Computed values

Compound  Space group  System  Theory  Result  measured
NbCo₂Al  P4/mmm  -  GGA-PBEsol  Debye temperature from elastic constants 508.4 K  -
LiAuF₄  P4₂/m  -  r²SCAN+rVV10  density ρ 5.68 g/cc; energy relative to competing phases 57 meV atom⁻¹; cohesion energy 3.37 eV per atom  -
Cs₂PbI₂Br₂  I4/mmm  -  r²SCAN+rVV10  effective mass of electrons 0.33 m₀  -
HfSn₂S₆  P-3m1  -  r²SCAN+rVV10  effective mass of electrons 0.58 m₀  -
BaMg₂Sb₂  P-3m1  lattice fixed to that of BaMg₂Bi₂  HSE06@PBE  theoretical minimum direct band gap 1.988 eV  -
body-centered cubic Ta  -  at p = 4 GPa  PET-OMAD-S (machine-learned potential)  G_VRH 27.79 GPa; isotropic Young's modulus in the Voigt–Reuss–Hill (VRH) scheme 79.51 GPa; C11 221.4 GPa; C12 176.0 GPa; C44 31.82 GPa; Poisson's ratio ν_H in the Hill approximation 0.431  Ta (Im-3m) at ambient pressure: shear modulus 69 GPa (0 K), Poisson's ratio 0.35 (annealed); Ta (bcc, Im-3m) at ambient pressure: Young's modulus 180 GPa, C44 81.8 GPa (single crystal, 300 K, adiabatic); Ta (cubic, Im-3m) at ambient pressure: C11 261 GPa (single crystal, 298 K, adiabatic), C12 154.46 GPa (single crystal, 298 K)
Ni₄Se₅  C222₁  -  r²SCAN  current spin polarization P (maximized over direction) 29 %; maximum altermagnetic spin splitting 0.48 eV; average AM spin splitting 0.113 eV; altermagnetic (AM) stabilisation energy ΔE = min(E_non-AM) − min(E_AM) 41.4 meV per magnetic atom  -
NbOBrCl  C2/c  -  r²SCAN  density ρ 4.03 g/cc; energy relative to competing phases 3 meV atom⁻¹; cohesion energy 4.90 eV per atom  -
Cu₂HfZrSe₄  Fmm2  -  r²SCAN  largest local moment 0.60 μ_B; saturation magnetisation μ_0M_s 0.12 T; unsigned degree of spin polarisation at E_F 93 %; ferromagnetic stabilization energy relative to the lowest competing magnetic order 16 meV per magnetic atom  -
MgBeCl₄  I-4  -  LDA  TDDFT absorption depth at 30.4 nm 386.9 nm; TDDFT absorption depth at 58.4 nm 12.7 nm; reflectivity at 30.4 nm (TDDFT) 0.25 %; reflectivity at 58.4 nm (TDDFT) 7.6 %; attenuation length at λ = 30.4 nm normalized to its value at λ = 58.4 nm 30.4  -
SrV₄O₁₀  P-1  -  PBE+U  volume 13.5 A^3/atom  -
TiAl₂  Cmcm  -  LDA (VWN)  D(E) averaged from about 0.2 eV below to about 0.2 eV above E_F 0.728 states/eV per atom  -
LiMgAsO4  Pnma  -  HSE  theoretical lowest direct bandgap 5.85 eV; density ρ 3.72 g/cc; energy relative to competing phases 7 meV atom⁻¹  -
O  C2/m  -  r²SCAN  net magnetization 0.00 μB/atom  -
MoS2, doped with 10^17.85 cm⁻³ P, grown at 635 °C with anion share 0.65  -  -  VASP (PBEsol with hybrid band edges)  base-10 logarithm of the hole concentration per cm³ 16.37; common logarithm of the solubility per cubic centimeter 16.97; dopant supersaturation 0.275 eV  -
Nb₂C  P-3m1  at p = 3 GPa  GGA-PBEsol  volume 13.6 A^3/atom  -